First-principles data

| Crystal | Symmetry | Method | Result |
|---|---|---|---|
| Mn1 O8 Pb1 S2 | P4$_3$2$_1$2, #96 | r2SCAN+U | centroid of the Pb-projected phonon DOS 68 cm^-1; centroid of the Mn-projected phonon DOS 172 cm^-1; centroid of the S-projected phonon DOS 677 cm^-1; centroid of the O-projected phonon DOS 493 cm^-1 |
| Ba1 Cu1 La1 Se1 Te2 | Cmcm, #63 | r2SCAN+rVV10 | centroid of the Ba-projected phonon DOS 79 cm^-1; centroid of the La-projected phonon DOS 111 cm^-1; centroid of the Cu-projected phonon DOS 90 cm^-1; centroid of the Te-projected phonon DOS 100 cm^-1; centroid of the Se-projected phonon DOS 130 cm^-1 |